DFT results

According to r2SCAN+rVV10, S4 Te3 Y4 (space group C2/m, no. 12) has an energy offset between the first and second valence bands of 0.16 eV.